{"compound": "CaScSi₂", "space_group": "Amm2, #38", "method": "r2SCAN", "mean Bader atomic volume of calcium [Å^3]": 13.5, "mean Bader atomic volume of scandium [Å^3]": 13.4, "mean Bader atomic volume of silicon [Å^3]": 27.9}
{"compound": "CsTiSe₃", "space_group": "P1̄, #2", "method": "r²SCAN+rVV10", "mean Bader atomic volume of cesium [Å^3]": 37.5, "mean Bader atomic volume of titanium [Å^3]": 10.5, "mean Bader atomic volume of selenium [Å^3]": 35.3}